r²SCAN + spin-orbit coupling run on tetragonal Pb4CdTe5 [I4/mmm] finished: VB spin splitting = 0.00 meV, spin-splitting parameter α of the valence band = 0.00 eV Å, spin-orbit-induced spin splitting in the conduction band = 0.00 meV, conduction-band spin-splitting coefficient α = 0.00 eV Å
DFT (r2SCAN) run on monoclinic BaYBO4 [P2_1/m] finished: elastic stiffness C44 = 50.7 GPa, elastic stiffness C55 = 17.5 GPa, elastic stiffness C66 = 9.7 GPa, elastic stiffness C15 = -29.0 GPa, elastic stiffness C25 = -4.6 GPa, elastic stiffness C35 = 6.2 GPa